Calculated properties

graphite/ML HfS₂ contact by r²SCAN+rVV10 with HSE06 band edges (remark: this method failed a lab check: a barrier's change between two contacts, against spectra) => electron Schottky barrier 0.249 eV, hole Schottky barrier 1.80 eV
Gd₃Si₅ on a Si(100) substrate, with interfacial F by r²SCAN with HSE06 band edges (remark: this method failed its lab check; 4f levels left out) => electron Schottky barrier 0.30 eV, hole Schottky barrier 0.82 eV
ScP on a Ge(111) substrate by r²SCAN with HSE06 band edges (remark: this method failed its lab check) => electron Schottky barrier 0.16 eV, hole Schottky barrier 0.49 eV
orthorhombic LaAsTe(001) covered by tetragonal Hf₃Si₂(100) by r²SCAN+rVV10 with HSE06 band edges (remark: this method failed a lab check: a barrier's change between two metals on one substrate) => electron Schottky barrier -0.196 eV, hole Schottky barrier 0.651 eV
Mg on GaAs(110) by r²SCAN with HSE06 band edges (remark: this method failed a lab check: a barrier's change between two contacts on one III–V crystal; this method failed a lab check: a barrier's change between two nitrides or other such compounds on Si or Ge) => electron Schottky barrier 0.532 eV, hole Schottky barrier 0.694 eV [expt.: Mg on GaAs: Schottky barrier for electrons = 0.62 eV (n-type, I-V), Schottky barrier for holes = 0.55 eV (single crystal, (100) face, p-type, I-V)]
Gd₃Si₅ on an InGaP₂(001) substrate by r²SCAN with HSE06 band edges (remark: this method failed a lab check: a barrier's change between two contacts on one III–V crystal; this method failed a lab check: a barrier's change between two nitrides or other such compounds on Si or Ge; 4f levels left out) => electron Schottky barrier 0.68 eV, hole Schottky barrier 1.05 eV
hexagonal KSnAs(10-10) covered by hexagonal TaGe₂(0001) by r²SCAN+rVV10 with HSE06 band edges (remark: this method failed a lab check: a barrier's change between two metals on one substrate) => electron Schottky barrier 0.754 eV, hole Schottky barrier 0.107 eV
Sn(101)/ML phosphorene contact by r²SCAN+rVV10 with HSE06 band edges (remark: this method failed a lab check: a barrier's change between two contacts, against spectra) => electron Schottky barrier 0.431 eV, hole Schottky barrier 1.086 eV
interface between Ir(001) and SnO₂(100) (rutile structure) by r²SCAN+rVV10 with HSE06 band edges => electron Schottky barrier 0.227 eV
cubic InP(110) covered by cubic NdSb(100) by r²SCAN+rVV10 with HSE06 band edges (remark: this method failed a lab check: a barrier's change between two metals on one substrate; 4f levels left out) => electron Schottky barrier 0.284 eV, hole Schottky barrier 1.10 eV
Ni₂Si on a Si(111) substrate, with interfacial W by r²SCAN with HSE06 band edges (remark: this method failed its lab check) => electron Schottky barrier 0.23 eV, hole Schottky barrier 0.89 eV